{"compound": "HfZrO4", "space_group": "Pc", "system": "Si on Hf's site next to Sr on Hf's site, an ordered alloy", "method": "r²SCAN", "remark": "the host may rearrange around Si_Hf–Sr_Hf(0)", "metastable (-1/0) charge transition level above the VBM [eV]": 0.91}